At the r²SCAN+U level, PbFeNpO₆ [P3̄1c, No. 163] shows a theoretical least direct gap of 0.89 eV and a theoretical band gap with spin-orbit coupling of 0.65 eV.
According to HSE06 with spin–orbit coupling, holes in PtGeSeS₂ [C2/m, No. 12] has a Seebeck coefficient at 600 K (doping 1e+18 per cm³) of 567 μV/K, a Seebeck coefficient at 600 K (doping 1e+19 per cm³) of 370 μV/K, a Seebeck coefficient at 600 K (doping 1e+20 per cm³) of 183 μV/K and a Seebeck coefficient at 600 K (doping 1e+21 per cm³) of 56 μV/K.
According to DFT (r2SCAN), AlCr₃VS₈ [R3m, No. 160] has a vibrational free energy (50 K) of 48 meV/atom, a vibrational free energy (100 K) of 47 meV/atom, a vibrational free energy (200 K) of 36 meV/atom, a vibrational free energy (298 K) of 16 meV/atom, a vibrational free energy (600 K) of -85 meV/atom and a vibrational free energy (1000 K) of -276 meV/atom.
According to PBE0, InAl₂GaBAs₅ [Cm, No. 8] has a theoretical band gap of 1.94 eV.
At the rVV10 level, Sr₂CdZnO₂S₂ [P3m1, No. 156] shows a volume of 20.8 Å³/atom.
At the hybrid DFT (HSE06) level, CsRbPuO3 [C2/c] shows a theoretical band gap of 2.91 eV.
At the r²SCAN+SOC level, the (100) facet of CaAu₂GaAl [P4/nmm, No. 129] (thickness t = 6.5 Å) (remark: doubtful) shows a density of states within about 0.2 eV of the Fermi level of 0.422 states/eV per atom.
According to r²SCAN+rVV10, Tl₂AgScCl₆ [R3̄, No. 148] has an energy above hull of 5 meV/atom, a cohesive energy of 3.65 eV/atom, a density of 4.92 g/cm³ and a formation energy with spin-orbit coupling of -1.613 eV/atom.
At the DFT (r2SCAN) level, the (0001) facet of Sc₃ZrSn₂C₂ [P3m1, No. 156] (Sn-terminated, with Zr beneath) shows a work function of 5.12 eV.
According to hybrid DFT (HSE06), RbSmSe₂ [R3̄m, No. 166] (remark: 4f levels left out) has a theoretical least direct gap of 3.35 eV.
At the DFT (r2SCAN) level, Cr₂Co [Fd3̄m, No. 227] shows a lowest optical phonon at the zone centre (negative if imaginary) of 145.6 cm⁻¹.
At the r²SCAN+rVV10 level, C17H14O3S [P-1] shows an energy above hull of 199 meV/atom, a cohesive energy of 5.16 eV/atom and a density of 1.44 g/cm³.
At the r²SCAN with HSE06 band edges level, P_S in Ga₃Al₂P₃S₃ [Pmm2, No. 25] (Wyckoff position 2h (0.5, 0.34, 0.73), at the chemical potential limit most favourable to the defect) (remark: further charges may be stable) shows a formation energy with Fermi level in mid gap of 0.70 eV.
According to DFT (r2SCAN), neutral Va_P in chopinite magnesium orthophosphate (under phosphorus-rich conditions) has a defect formation energy of 12.86 eV.
According to DFT (LDA), Ge4Si3C [Pm] has a volume of 18.4 Å³/atom.
At the GW (G0W0@r²SCAN) level, Sb₂O₂(SO₄) [C2/c, No. 15] (start: r²SCAN) shows a theoretical band gap of 5.48 eV.
According to r²SCAN+U, A-site-ordered perovskite TmCu₃Fe₄O₁₂ [Im3̄, No. 204] has a field gradient's asymmetry (Fe) of 0.00, a field gradient Vzz (O) of 8.27 ×10²¹ V/m², a field gradient's asymmetry (O) of 0.93, a quadrupole coupling size (O) of 5.12 MHz and a highest NQR line (O) of 1.37 MHz.
According to r²SCAN+U, La₅Mo₂O₁₂ [P1, No. 1] (temperature: 300 K) has a lattice thermal conductivity (a) of 3.9 W/(m K), a lattice thermal conductivity (b) of 4.6 W/(m K) and a lattice thermal conductivity (c) of 4.0 W/(m K).
At the r²SCAN+rVV10 level, AgPI3 [P-1] shows a theoretical band gap of 1.49 eV.
At the DFT (r2SCAN) level, Sc₄RhZn₂Ga [R3̄m, No. 166] shows a bulk modulus of 97 GPa.
According to DFT (r2SCAN), SrMgSi [Pnma, No. 62] has a mean Bader charge (Sr) of 1.31 e, a mean Bader charge (Mg) of 1.45 e and a mean Bader charge (Si) of -2.76 e.
According to DFT (r2SCAN), La3Co2Sn7 [Cmmm] has a mean Bader charge (La) of 1.40 e, a mean Bader charge (Co) of -0.55 e and a mean Bader charge (Sn) of -0.45 e.
At the DFT (r2SCAN) level, Sr₄Mn₃Ge₃O₁₅ [P6₃/m, No. 176] shows a Curie temperature of 176 K.
At the DFT-PBEsol level, ordered Hf₀.₅Zr₁.₅C [P3̄m1, No. 164] shows a volume of 16.7 Å³/atom.